Computed values

stannite Cu₂CdSiTe₄ (space group I4̄2m), -3% biaxial strain in the (100) plane
functional: SOGGA11-X
calculated smallest direct gap: 2.852 eV

WMoCr₁₄ (space group P4/mmm)
functional: DFT-r2SCAN
magnetisation: 0.006 T
spin polarisation at Fermi level: 5 %

Sc₃Pt₂AuIn₃ (space group P6̄2m)
functional: DFT-r2SCAN
colour CIELAB (L*): 80
colour CIELAB (a*): -1
colour CIELAB (b*): 10
colour CIELAB (C*): 10

LiCd₂CrF₈ (space group Cmmm)
functional: DFT-HSE06
calculated band gap: 5.3 eV

CoTi₂S₄ (space group Fd3̄m)
functional: DFT-r2SCAN
states at the Fermi level per eV per atom of its element (Co 3d): 0.48
states at the Fermi level per eV per atom of its element (Ti 3d): 1.11
states at the Fermi level per eV per atom of its element (S 3p): 0.036

CaLa₂Mg₉ (space group R3̄m)
functional: DFT-r2SCAN
shear modulus: 18.7 GPa
Young's modulus: 47.7 GPa
Poisson ratio: 0.27
density: 2.70 g/cm³
hydrostatic bulk modulus: 34.9 GPa
universal anisotropy index: 0.14

BaPtBiO₆ (space group P312)
functional: DFT-r2SCAN
lowest optical phonon at the zone centre (negative if imaginary): 88.98 cm⁻¹

LaPtGe₂ (space group Cmcm)
functional: DFT-r2SCAN
vibrational free energy (50 K): 24 meV/atom
vibrational free energy (100 K): 19 meV/atom
vibrational free energy (200 K): -5 meV/atom
vibrational free energy (298 K): -41 meV/atom
vibrational free energy (600 K): -193 meV/atom
vibrational free energy (1000 K): -454 meV/atom

C₈H₁₈BrNO₂SZn (space group P1̄)
functional: r²SCAN+rVV10
electrons per atom (filled shells, Br 4p): 5.7
band centre from the valence band top (filled shells, Br 4p): -1.04 eV

V₁₃Mn₂ (space group P1̄)
functional: DFT-r2SCAN
states at the Fermi level per eV per atom of its element (V 3d): 1.05
states at the Fermi level per eV per atom of its element (Mn 3d): 0.53

zinc blende SiGe, +0.75% uniaxial strain along [110]
functional: PET-OMat-S (machine-learned potential)
mean lattice thermal conductivity at 300 K: 108.6 W/(m K)
mean lattice thermal conductivity at 300 K with a single isotope of each element: 152.8 W/(m K)

Sr₅Ga₆O₁₄ (space group P2₁/c), electrons as charge carriers
functional: r²SCAN + spin-orbit coupling
Seebeck coefficient at 300 K (doping 1e+18 per cm³): -366 μV/K
Seebeck coefficient at 300 K (doping 1e+19 per cm³): -179 μV/K
Seebeck coefficient at 300 K (doping 1e+20 per cm³): -53 μV/K